DFT results

Within r2SCAN, hexagonal Sc2AsTe in P63/mmc, #194 is found to have an electronic DOS in a window of about ±0.2 eV centered on the Fermi energy of 0.527 states/eV per atom.
Within HSEsol+SOC, trigonal Ca2PdAu3Ga2 in P3m1, #156 is found to have an electronic DOS in a window of about ±0.2 eV centered on the Fermi energy of 0.404 states/eV per atom.
Within r2SCAN with spin–orbit coupling, holes in orthorhombic BaIn2 in Imma, #74 (remark: The undoped crystal's own electrons and holes change the coefficient by 10 μV/K or more up to 10²¹ per cm³ at 300 K, up to 10²¹ at 600 K and up to 10²¹ at 900 K, and the second set's often at heavier doping and lower temperature too. Those values hang on the overlap, and on giving electrons and holes the same relaxation time. r2SCAN can close a real gap. HSE06 gives these bands no gap) is found to have a Seebeck coefficient α for a doping density of 1e+18/cm³ at 300 K of 1 uV/K, a Seebeck coefficient α for a doping density of 1e+19/cm³ at 300 K of 1 uV/K, a Seebeck coefficient α for a doping density of 1e+20/cm³ at 300 K of 1 uV/K and a Seebeck coefficient α for a doping density of 1e+21/cm³ at 300 K of 10 uV/K.
Within r2SCAN with HSE06 band edges, Li replacing Sr in triclinic Sr4Hf3SnO12 in P-1, #2 (Wyck. 2i, x/a = 0.01, y/b = 0.52, z/c = 0.25) is found to have a trap level Et − Ev (0/-) of 0.95 eV and a trap depth Ec − Et (0/-) of 4.98 eV.